Calculated properties

FeV5O12 (P1) by r2SCAN+U → effective density of valence states at 300 K 5.6e+19 per cm³, distance to the next valence band of its spin 0.21 eV, distance to the valence top of the other spin 0.86 eV
VFr₂Cl₆ (I4/mmm) by r2SCAN+U+rVV10 → effective density of valence states at 300 K 3.3e+20 per cm³, distance to the next valence band of its spin 0.36 eV, distance to the valence top of the other spin 0.42 eV
KFe₂HSe₄O₁₂ (P2) by r2SCAN+U → effective density of valence states at 300 K 2.7e+20 per cm³, distance to the next valence band of its spin 0.05 eV, distance to the valence top of the other spin 0.12 eV
Pu₂URb₃S₆ (C2/m) by r2SCAN+rVV10 → effective density of valence states at 300 K 4.8e+20 per cm³, distance to the next valence band of its spin 0.00 eV, distance to the valence top of the other spin 2.50 eV